Calculated properties

With r2SCAN+rVV10, we obtain for cubic GeTe(100) grown on cubic Ge(100) a shortest distance across of 2.44 Å and an interface dipole of 0.0336 eV. Calculations on cubic GaSb(100) grown on cubic InAs(100), fit 3 with r2SCAN+rVV10 yield a shortest distance across of 2.49 Å. Calculations on cubic TaIr3(110) grown on C-type Dy2O3(110) with r2SCAN+rVV10 yield a shortest distance across of 1.93 Å and an interface dipole of 2.18 eV. Calculations on Fm-3m ZrB12(100) on P63/mmc AuSn(0001) with r2SCAN+rVV10 yield a shortest distance across of 2.19 Å. With r2SCAN+rVV10, we obtain for face-centered cubic Ag(111) grown on hexagonal MoS2(0001) a shortest distance across of 2.78 Å and an interface dipole of 0.0515 eV. With r2SCAN+rVV10, we obtain for face-centered cubic Au(110) grown on tetragonal CdSnP2(110) a shortest distance across of 2.34 Å and an interface dipole of 0.215 eV. With r2SCAN+rVV10, we obtain for Fm-3m Au(111) on P6322 BaAl2O4(0001) a shortest distance across of 2.50 Å and an interface dipole of 0.795 eV. Calculations on rutile-type RuO2(110) grown on rhombohedral SrNiF6(11-20) with r2SCAN+rVV10 yield a shortest distance across of 2.05 Å and an interface dipole of -2.02 eV.